[PET-OMat-S (machine-learned potential)] yttrium nickel bismuth antimonide Y2Ni2BiSb (space group R3m, #160): cell volume V (hexagonal axes) = 396.9 Å³, number of atoms in the cell = 18
[r2SCAN+SOC] B2PSb (space group R3m, #160): unit cell volume (hexagonal axes, 24 atoms) = 356.0 Å³
[r2SCAN meta-GGA] sodium iron ruthenium oxide Na2Fe2Ru2O9 (space group P-3c1, #165): unit cell volume (30 atoms) = 321.0 Å³
[mBEEF] potassium tin gallium fluoride KSnGaF6 (space group P312, #149): volume of the unit cell (Z = 1) = 145.4 Å³
[r2SCAN meta-GGA] titanium tantalum carbide TiTaC2 (space group R3m, #160): cell volume V (hexagonal axes) = 130.8 Å³, number of formula units Z = 3
[r2SCAN meta-GGA] intermetallic AgCuAl (space group P21/m, #11): unit-cell volume (6 atoms) = 86.82 Å³
[r2SCAN+rVV10] ZrNiAuSi2 (space group I-4m2): cell volume (Z = 2) = 151.5 Å³
[GGA-PBEsol] Al2BN2P (space group Imm2, #44): cell volume V (12 atoms) = 133.4 Å³
[GGA-PBEsol] CaCu3Ru4O12 (calcium copper ruthenate) (space group Im-3, #204): volume of the conventional unit cell (40 atoms) = 398.4 Å³
[r2SCAN+rVV10] WSb3C8N8H20F24 (space group P1): cell volume (64 atoms) = 674.6 Å³, volume per atom = 10.54 Å³
[r2SCAN meta-GGA] intermetallic LaSc2Mg (space group P4mm, #99): unit cell volume = 111.0 Å³, number of atoms in the cell = 4, volume per atom = 27.74 Å³
[r2SCAN meta-GGA] sodium copper vanadium sulfide NaCu5V2S8 (space group I-4m2, #119): cell volume V (Z = 2) = 689.3 Å³
[SevenNet-l3i5 (machine-learned potential)] calcium scandium zirconium oxide CaSc2ZrO6 (space group I-42m, #121): unit cell volume (Z = 2) = 249.3 Å³
[r2SCAN+rVV10] Br2Cl4CsRb (space group R-3m, #166): unit cell volume (hexagonal axes, 24 atoms) = 733.5 Å³
[vdW-DF] intermetallic SrMg5Bi4 (space group P-3m1, #164): cell volume = 320.5 Å³, number of atoms in the cell = 10
[r2SCAN meta-GGA] SrZn2GaSi (space group Imm2): unit cell volume (Z = 2) = 194.9 Å³
[r2SCAN meta-GGA] intermetallic YCuIn (space group P-62m, #189): volume of the unit cell (Z = 3) = 188.3 Å³, volume per atom = 20.92 Å³
[r2SCAN+D3(BJ)] Ca6Cl6OS2 (space group P-31m, #162): unit cell volume (Z = 1) = 359.6 Å³, volume per atom = 23.97 Å³
[r2SCAN meta-GGA] MnPdAuZn (space group I-4m2): volume of the unit cell = 121.6 Å³, number of formula units Z = 2, volume per atom = 15.20 Å³
[r2SCAN meta-GGA] manganese iron sulfide MnFe2S4 (space group I-42m, #121): cell volume V (Z = 2) = 294.1 Å³
[r2SCAN+rVV10] Ag2GaSbSe4 (space group I-4, #82): unit cell volume (Z = 2) = 438.9 Å³
[PET-OMAD-S (machine-learned potential)] Sn2SiGe3 (space group Cm): unit cell volume = 620.1 Å³, number of atoms in the cell = 24
[PET-OMAD-S (machine-learned potential)] AgHSe (space group Cc, #9): volume of the unit cell = 221.0 Å³, number of atoms in the cell = 12
[r2SCAN+rVV10] K2TiS3 (space group Cmcm): unit cell volume = 622.6 Å³, number of formula units Z = 4
[SevenNet-l3i5 (machine-learned potential)] L12 Pd3Pt: cell volume V = 61.85 Å³, number of atoms in the cell = 4
[rev-vdW-DF2] tungsten molybdenum telluride WMo3Te8 (space group P-6m2, #187): volume of the unit cell = 304.6 Å³, number of formula units Z = 1
[AM05] B20 nickel monosilicide (space group P213, #198): unit cell volume (8 atoms) = 88.68 Å³
[HSE06 hybrid DFT] Ca3NbO9TaZn (space group P3m1, #156): unit cell volume (Z = 1) = 190.2 Å³
[r2SCAN meta-GGA] UHg2 (space group P6/mmm): unit cell volume (Z = 1) = 71.55 Å³
[GGA-PBEsol] AsGaIn2Sb2 (space group P-4m2, #115): unit cell volume = 364.9 Å³, number of formula units Z = 2
[HSE06 hybrid DFT] LiNiVO4 (lithium nickel vanadate) (space group P4322, #95): unit cell volume (Z = 4) = 274.7 Å³, volume per atom = 9.810 Å³
[r2SCAN+U] CrCuO6Te (space group P42nm, #102): unit-cell volume = 185.8 Å³, number of formula units Z = 2